When Zn3Pd12W (space group #123) is calculated with r2SCAN meta-GGA, the optical reflectivity R at 450 nm is 59 %, the optical reflectivity R at 550 nm is 59 %, the optical reflectivity R at 633 nm is 68 % and the optical reflectivity R at 650 nm is 69 %.
When the (112) surface of ThNi2P2 (space group P4/nmm) (slab: large) is calculated with r2SCAN meta-GGA, the energy of hydrogen adsorption with the regularized-restored SCAN (r²SCAN) functional is -0.493 eV.
When C9H6CrO3 (space group #11) is calculated with r2SCAN+rVV10, the C46 is -0.5 GPa.
When C9H24Ga2N2 (space group P2/c) is calculated with r2SCAN+rVV10 shifted to the HSE06 gap, the long-wavelength limit of the optical refractive index n_∞ is 1.63, the electronic contribution to the dielectric constant is 2.67, the RI at 589 nm is 1.65, the optical birefringence (λ → ∞) is 0.019, the Δn(589 nm) is 0.022 and the Abbe value is 51.